Calculated properties

Calculations on Mg3PdZn2 in P4/mmm, tetragonal with r²SCAN yield a ΔEf of -0.32 eV/atom. With r2SCAN+rVV10, we obtain for Rb6I5Br in C2/m a ΔEf of -1.75 eV/atom. With r²SCAN, we obtain for Ca4CuIn3 in P4/mmm, tetragonal a ΔEf of -0.42 eV/atom. With r²SCAN, we obtain for Ni5Zn6 in Immm, orthorhombic a ΔEf of -0.21 eV/atom. With r2SCAN+rVV10, we obtain for F18InSb3 in P-3c1, trigonal a ΔEf of -2.53 eV/atom. Calculations on Ca2OSc2Si2 in I4/mmm, tetragonal with GGA-PBEsol yield a ΔEf of -1.42 eV/atom. With GGA-PBEsol, we obtain for Ni3V in P63/mmc, hexagonal a ΔEf of -0.25 eV/atom. Calculations on FeHfNiO5 in Cmc21, orthorhombic with r2SCAN+U yield a ΔEf of -2.17 eV/atom. With HSE06+D3, we obtain for AgCu2PS4 in Pmn21, orthorhombic a ΔEf of -0.35 eV/atom. Calculations on Co6FeNi in P-6m2, hexagonal with r²SCAN yield a ΔEf of 0.03 eV/atom. Calculations on Bi2Ca2O7 in Imma, orthorhombic with r²SCAN yield a ΔEf of -1.86 eV/atom. With HSE, we obtain for cubic Laves phase NaPt2 a ΔEf of -0.42 eV/atom.